{"formula": "IrNiGe2", "sg": "Pmc21", "xc": "PET-OMat-S (machine-learned potential)", "cell volume [Å³]": 118.7, "number of formula units Z": 2}
{"formula": "AlB2-type WB2", "sg": "P6/mmm", "xc": "PBEsol", "cell volume [Å³]": 26.05, "number of atoms in the cell": 3}
{"formula": "ZrTaCoNi3", "sg": "Cc", "xc": "SevenNet-0 (machine-learned potential)", "volume of the unit cell (Z = 4) [Å³]": 320.5}
{"formula": "ZnSiN2", "sg": "R3m", "xc": "LDA", "conventional cell volume (hexagonal axes, Z = 3) [Å³]": 122.6, "volume per atom [Å³]": 10.22}
{"formula": "PtNiAlAs", "sg": "Pmn21", "xc": "PET-MAD-S 1.6 (machine-learned potential)", "cell volume [Å³]": 118.0, "number of atoms in the cell": 8}
{"formula": "bcc nickel", "xc": "PBE", "cell volume V (2 atoms) [Å³]": 21.95}
{"formula": "K2NiS2", "sg": "Cmc21", "xc": "r²SCAN+rVV10", "conventional cell volume (Z = 4) [Å³]": 456.4, "volume per atom [Å³]": 22.82}
{"formula": "AgMg2InS4", "sg": "I-42m", "xc": "HSE06", "unit cell volume (16 atoms) [Å³]": 378.9}
{"formula": "Ba3Nb2Tc2O12", "sg": "Pn-3m", "xc": "HSE06", "unit cell volume (38 atoms) [Å³]": 513.0, "volume per atom [Å³]": 13.50}
{"formula": "RuCu4Ag4", "sg": "I4/mmm", "xc": "HSE06", "volume of the unit cell [Å³]": 270.2, "number of formula units Z": 2}
{"formula": "Sc4IrZn3", "sg": "P4/mmm", "xc": "r²SCAN+SOC", "cell volume V (Z = 1) [Å³]": 142.9}
{"formula": "CoBi", "sg": "P63/mmc", "xc": "PBEsol", "unit cell volume (4 atoms) [Å³]": 72.16}
{"formula": "IrRu3Cu2", "sg": "P-3m1", "xc": "MACE-MPA-0 (machine-learned potential)", "unit cell volume (Z = 2) [Å³]": 163.3}
{"formula": "KSH", "sg": "P21/m", "xc": "r²SCAN+rVV10", "unit cell volume [Å³]": 134.5, "number of formula units Z": 2}
{"formula": "hexagonal promethium oxide", "xc": "MACE-MPA-0 (machine-learned potential)", "cell volume (Z = 1) [Å³]": 76.20}
{"formula": "TaRuNiAl", "sg": "P4mm", "xc": "MACE-MPA-0 (machine-learned potential)", "remark": "doubtful: it relaxed to a cell whose proportions differ from the given one's by over 8%", "conventional cell volume (Z = 1) [Å³]": 56.33, "volume per atom [Å³]": 14.08}
{"formula": "Be2Si2AsP3", "sg": "C2", "xc": "LDA", "cell volume V (16 atoms) [Å³]": 268.1}
{"formula": "YHBrI", "sg": "P-3m1", "xc": "r²SCAN+rVV10", "cell volume (Z = 2) [Å³]": 194.3}
{"formula": "NbRuSi2", "sg": "Pnma", "xc": "r2SCAN", "volume of the conventional unit cell [Å³]": 685.9, "number of formula units Z": 12}
{"formula": "PdTeSe", "sg": "P3m1", "xc": "PET-OMAD-S (machine-learned potential)", "unit cell volume [Å³]": 63.90, "number of formula units Z": 1}
{"formula": "La3GaTe2", "sg": "C2/m", "xc": "HSE06", "cell volume V (24 atoms) [Å³]": 798.7}
{"formula": "Mg3Y3ZnSi2", "sg": "P-62m", "xc": "LDA", "unit cell volume [Å³]": 182.5, "number of formula units Z": 1}
{"formula": "Ba3SSe2", "sg": "C2/c", "xc": "PBEsol", "unit cell volume (24 atoms) [Å³]": 815.1}
{"formula": "BiSb (bismuth antimonide)", "sg": "R3m", "xc": "vdW-DF-C09", "unit cell volume (hexagonal axes, 6 atoms) [Å³]": 198.6}